At the DFT (r2SCAN) level, Zr4CuZn (space group I422) shows an average atomic basin volume of zirconium from Bader analysis of 19.5 Å^3, an average atomic basin volume of copper from Bader analysis of 19.0 Å^3 and an average atomic basin volume of zinc from Bader analysis of 19.2 Å^3. According to r2SCAN+rVV10, C14H19NO4 (space group P2_1) has an average atomic basin volume of carbon from Bader analysis of 9.0 Å^3, an average atomic basin volume of hydrogen from Bader analysis of 6.1 Å^3, an average atomic basin volume of oxygen from Bader analysis of 17.4 Å^3 and an average atomic basin volume of nitrogen from Bader analysis of 12.8 Å^3. At the r2SCAN+rVV10 level, AgInGa2Br8 (space group P-3) shows an average atomic basin volume of silver from Bader analysis of 19.8 Å^3, an average atomic basin volume of indium from Bader analysis of 35.1 Å^3, an average atomic basin volume of gallium from Bader analysis of 12.6 Å^3 and an average atomic basin volume of bromine from Bader analysis of 35.6 Å^3. At the DFT (r2SCAN) level, NbPt2Be (space group P4/mmm) shows an average atomic basin volume of niobium from Bader analysis of 13.1 Å^3, an average atomic basin volume of platinum from Bader analysis of 19.9 Å^3 and an average atomic basin volume of beryllium from Bader analysis of 1.9 Å^3. According to DFT (r2SCAN), argyrodite-type Ag7AsS6 has an average atomic basin volume of silver from Bader analysis of 19.8 Å^3, an average atomic basin volume of arsenic from Bader analysis of 13.9 Å^3 and an average atomic basin volume of sulfur from Bader analysis of 23.0 Å^3. At the DFT (r2SCAN) level, Fe4ZnGa11 (space group P2/m) shows an average atomic basin volume of iron from Bader analysis of 13.1 Å^3, an average atomic basin volume of zinc from Bader analysis of 15.1 Å^3 and an average atomic basin volume of gallium from Bader analysis of 16.6 Å^3. At the r2SCAN+rVV10 level, AsTeSe (space group C2/m) shows an average atomic basin volume of arsenic from Bader analysis of 21.2 Å^3, an average atomic basin volume of tellurium from Bader analysis of 34.9 Å^3 and an average atomic basin volume of selenium from Bader analysis of 28.6 Å^3. At the DFT (r2SCAN) level, ScTa2(P2O7)3 (space group P21/c) shows an average atomic basin volume of scandium from Bader analysis of 8.3 Å^3, an average atomic basin volume of tantalum from Bader analysis of 9.6 Å^3, an average atomic basin volume of phosphorus from Bader analysis of 2.8 Å^3 and an average atomic basin volume of oxygen from Bader analysis of 16.7 Å^3. At the r2SCAN+rVV10 level, C10H20N4O4S (space group P-1) shows an average atomic basin volume of carbon from Bader analysis of 7.0 Å^3, an average atomic basin volume of hydrogen from Bader analysis of 4.8 Å^3, an average atomic basin volume of oxygen from Bader analysis of 17.2 Å^3, an average atomic basin volume of nitrogen from Bader analysis of 15.4 Å^3 and an average atomic basin volume of sulfur from Bader analysis of 29.8 Å^3. According to DFT (r2SCAN), Ta3C2As (space group P6_3/mmc) has an average atomic basin volume of tantalum from Bader analysis of 11.9 Å^3, an average atomic basin volume of carbon from Bader analysis of 11.7 Å^3 and an average atomic basin volume of arsenic from Bader analysis of 19.2 Å^3. At the DFT (r2SCAN) level, CaCu2In (space group Pmma) shows an average atomic basin volume of calcium from Bader analysis of 14.1 Å^3, an average atomic basin volume of copper from Bader analysis of 16.1 Å^3 and an average atomic basin volume of indium from Bader analysis of 30.2 Å^3. At the DFT (r2SCAN) level, CrNi6Ir (space group I4/mmm) shows an average atomic basin volume of chromium from Bader analysis of 9.1 Å^3, an average atomic basin volume of nickel from Bader analysis of 10.7 Å^3 and an average atomic basin volume of iridium from Bader analysis of 16.8 Å^3. According to DFT (r2SCAN), Pt3AuB (space group R-3m) has an average atomic basin volume of platinum from Bader analysis of 16.4 Å^3, an average atomic basin volume of gold from Bader analysis of 17.8 Å^3 and an average atomic basin volume of boron from Bader analysis of 5.7 Å^3. At the DFT (r2SCAN) level, CaPtP (space group P-6m2) shows an average atomic basin volume of calcium from Bader analysis of 13.2 Å^3, an average atomic basin volume of platinum from Bader analysis of 25.6 Å^3 and an average atomic basin volume of phosphorus from Bader analysis of 21.0 Å^3. At the DFT (r2SCAN) level, Pd5Pt3 (space group I-4m2) shows an average atomic basin volume of palladium from Bader analysis of 14.2 Å^3 and an average atomic basin volume of platinum from Bader analysis of 16.4 Å^3. According to DFT (r2SCAN), LiAg2GaF6 (space group P2_1/c) has an average atomic basin volume of lithium from Bader analysis of 2.9 Å^3, an average atomic basin volume of silver from Bader analysis of 17.5 Å^3, an average atomic basin volume of gallium from Bader analysis of 6.3 Å^3 and an average atomic basin volume of fluorine from Bader analysis of 12.0 Å^3.